First-principles data

Crystal  Space group  Method  Result
tetragonal cesium tetraperoxotantalate(V)  I-42m, no. 121  DFT-r2SCAN  square root of the per-axis mean-square displacement (MSD) of Cs at 298 K 0.161 Å; square root of the per-axis mean-square displacement (MSD) of Ta at 298 K 0.112 Å; square root of the per-axis mean-square displacement (MSD) of O at 298 K 0.152 Å
monoclinic rubidium silver mercury chloride Rb2AgHg2Cl8  C2/m, no. 12  r²SCAN+rVV10  square root of the per-axis mean-square displacement (MSD) of Rb at 298 K 0.162 Å; square root of the per-axis mean-square displacement (MSD) of Ag at 298 K 0.142 Å; square root of the per-axis mean-square displacement (MSD) of Hg at 298 K 0.182 Å; square root of the per-axis mean-square displacement (MSD) of Cl at 298 K 0.175 Å
Ca3AlN3  Cmce  DFT-r2SCAN  square root of the per-axis mean-square displacement (MSD) of Ca at 298 K 0.088 Å; square root of the per-axis mean-square displacement (MSD) of Al at 298 K 0.072 Å; square root of the per-axis mean-square displacement (MSD) of N at 298 K 0.086 Å
tetragonal Sc-Rh-Zn-Ga compound Sc2Rh4ZnGa  P4/mmm, no. 123  DFT-r2SCAN  square root of the per-axis mean-square displacement (MSD) of Sc at 298 K 0.071 Å; square root of the per-axis mean-square displacement (MSD) of Rh at 298 K 0.068 Å; square root of the per-axis mean-square displacement (MSD) of Zn at 298 K 0.075 Å; square root of the per-axis mean-square displacement (MSD) of Ga at 298 K 0.073 Å
Ta2RuPtSn2  I-42d  DFT-r2SCAN  square root of the per-axis mean-square displacement (MSD) of Ta at 298 K 0.058 Å; square root of the per-axis mean-square displacement (MSD) of Ru at 298 K 0.057 Å; square root of the per-axis mean-square displacement (MSD) of Pt at 298 K 0.060 Å; square root of the per-axis mean-square displacement (MSD) of Sn at 298 K 0.064 Å
NbSe2Cl2  P-1  r²SCAN+rVV10  square root of the per-axis mean-square displacement (MSD) of Nb at 298 K 0.089 Å; square root of the per-axis mean-square displacement (MSD) of Se at 298 K 0.112 Å; square root of the per-axis mean-square displacement (MSD) of Cl at 298 K 0.110 Å
Li(O2)4  R-3m  r²SCAN+rVV10  square root of the per-axis mean-square displacement (MSD) of Li at 298 K 0.156 Å; square root of the per-axis mean-square displacement (MSD) of O at 298 K 0.166 Å
Zn3ScGaO6  R3m  DFT-r2SCAN  square root of the per-axis mean-square displacement (MSD) of Zn at 298 K 0.082 Å; square root of the per-axis mean-square displacement (MSD) of Sc at 298 K 0.070 Å; square root of the per-axis mean-square displacement (MSD) of Ga at 298 K 0.068 Å; square root of the per-axis mean-square displacement (MSD) of O at 298 K 0.077 Å
gamma-zirconium monohydride  -  DFT-r2SCAN  square root of the per-axis mean-square displacement (MSD) of Zr at 298 K 0.081 Å; square root of the per-axis mean-square displacement (MSD) of H at 298 K 0.133 Å
orthorhombic zinc chromate(VI)  Cmcm, no. 63  DFT-r2SCAN  square root of the per-axis mean-square displacement (MSD) of Zn at 298 K 0.087 Å; square root of the per-axis mean-square displacement (MSD) of Cr at 298 K 0.073 Å; square root of the per-axis mean-square displacement (MSD) of O at 298 K 0.096 Å
rhombohedral calcium hexafluoroplatinate(IV)  R-3, no. 148  DFT-r2SCAN  square root of the per-axis mean-square displacement (MSD) of Ca at 298 K 0.132 Å; square root of the per-axis mean-square displacement (MSD) of Pt at 298 K 0.116 Å; square root of the per-axis mean-square displacement (MSD) of F at 298 K 0.162 Å
kyawthuite (bismuth antimonate)  C2/c, no. 15  DFT-r2SCAN  square root of the per-axis mean-square displacement (MSD) of Bi at 298 K 0.078 Å; square root of the per-axis mean-square displacement (MSD) of Sb at 298 K 0.055 Å; square root of the per-axis mean-square displacement (MSD) of O at 298 K 0.083 Å
monoclinic calcium iridium oxide CaIrO4  P21, no. 4  DFT-r2SCAN  square root of the per-axis mean-square displacement (MSD) of Ca at 298 K 0.095 Å; square root of the per-axis mean-square displacement (MSD) of Ir at 298 K 0.057 Å; square root of the per-axis mean-square displacement (MSD) of O at 298 K 0.085 Å
tetragonal MnGe2O6  P42/mnm, no. 136  r²SCAN+U  square root of the per-axis mean-square displacement (MSD) of Mn at 298 K 0.047 Å; square root of the per-axis mean-square displacement (MSD) of Ge at 298 K 0.050 Å; square root of the per-axis mean-square displacement (MSD) of O at 298 K 0.063 Å
trigonal LaGaTeO6  P-31c, no. 163  DFT-r2SCAN  square root of the per-axis mean-square displacement (MSD) of La at 298 K 0.080 Å; square root of the per-axis mean-square displacement (MSD) of Ga at 298 K 0.071 Å; square root of the per-axis mean-square displacement (MSD) of Te at 298 K 0.061 Å; square root of the per-axis mean-square displacement (MSD) of O at 298 K 0.086 Å
Ga2AlCrO6  R3  r²SCAN+U  square root of the per-axis mean-square displacement (MSD) of Ga at 298 K 0.058 Å; square root of the per-axis mean-square displacement (MSD) of Al at 298 K 0.057 Å; square root of the per-axis mean-square displacement (MSD) of Cr at 298 K 0.051 Å; square root of the per-axis mean-square displacement (MSD) of O at 298 K 0.062 Å
H-type lanthanum pyrosilicate  -  DFT-r2SCAN  square root of the per-axis mean-square displacement (MSD) of La at 298 K 0.077 Å; square root of the per-axis mean-square displacement (MSD) of Si at 298 K 0.069 Å; square root of the per-axis mean-square displacement (MSD) of O at 298 K 0.091 Å
Zr2TlC  P63/mmc  DFT-r2SCAN  square root of the per-axis mean-square displacement (MSD) of Zr at 298 K 0.058 Å; square root of the per-axis mean-square displacement (MSD) of Tl at 298 K 0.088 Å; square root of the per-axis mean-square displacement (MSD) of C at 298 K 0.068 Å
tetragonal silver zinc gallium selenide AgZn2GaSe4  I-42m, no. 121  DFT-r2SCAN  square root of the per-axis mean-square displacement (MSD) of Ag at 298 K 0.154 Å; square root of the per-axis mean-square displacement (MSD) of Zn at 298 K 0.121 Å; square root of the per-axis mean-square displacement (MSD) of Ga at 298 K 0.103 Å; square root of the per-axis mean-square displacement (MSD) of Se at 298 K 0.105 Å
orthorhombic Al2Se2S  Imm2, no. 44  r²SCAN+rVV10  square root of the per-axis mean-square displacement (MSD) of Al at 298 K 0.101 Å; square root of the per-axis mean-square displacement (MSD) of Se at 298 K 0.099 Å; square root of the per-axis mean-square displacement (MSD) of S at 298 K 0.115 Å
tetragonal Fe-Co-Ga compound FeCo3Ga2  P4/mmm, no. 123  DFT-r2SCAN  square root of the per-axis mean-square displacement (MSD) of Fe at 298 K 0.061 Å; square root of the per-axis mean-square displacement (MSD) of Co at 298 K 0.066 Å; square root of the per-axis mean-square displacement (MSD) of Ga at 298 K 0.066 Å
pyrochlore praseodymium zirconate  -  DFT-r2SCAN  square root of the per-axis mean-square displacement (MSD) of Pr at 298 K 0.087 Å; square root of the per-axis mean-square displacement (MSD) of Zr at 298 K 0.061 Å; square root of the per-axis mean-square displacement (MSD) of O at 298 K 0.080 Å
monoclinic IrSiTe  P21/c, no. 14  DFT-r2SCAN  square root of the per-axis mean-square displacement (MSD) of Ir at 298 K 0.053 Å; square root of the per-axis mean-square displacement (MSD) of Si at 298 K 0.065 Å; square root of the per-axis mean-square displacement (MSD) of Te at 298 K 0.060 Å
trigonal magnesium nickel tantalum oxide Mg2Ni2Ta2O9  P-3c1, no. 165  r²SCAN+U  square root of the per-axis mean-square displacement (MSD) of Mg at 298 K 0.072 Å; square root of the per-axis mean-square displacement (MSD) of Ni at 298 K 0.067 Å; square root of the per-axis mean-square displacement (MSD) of Ta at 298 K 0.056 Å; square root of the per-axis mean-square displacement (MSD) of O at 298 K 0.072 Å